Within r²SCAN, Ca1 Ge2 Zn3 (C2/m) is found to have a R at λ = 450 nm of 59 %, a R at λ = 550 nm of 56 %, a R at λ = 633 nm of 56 % and a R at λ = 650 nm of 55 %. Nb2 Ta1 Ti4 (P-1) was studied in r²SCAN, where its R at λ = 450 nm equals 49 %, its R at λ = 550 nm equals 51 %, its R at λ = 633 nm equals 57 % and its R at λ = 650 nm equals 58 %. Cu1 Pd1 Ta1 (P-6m2) was studied in r²SCAN, where its R at λ = 450 nm equals 57 %, its R at λ = 550 nm equals 59 %, its R at λ = 633 nm equals 53 % and its R at λ = 650 nm equals 53 %. Ta3Cu (Cmmm) was studied in r²SCAN, where its R at λ = 450 nm equals 48 %, its R at λ = 550 nm equals 54 %, its R at λ = 633 nm equals 66 % and its R at λ = 650 nm equals 68 %.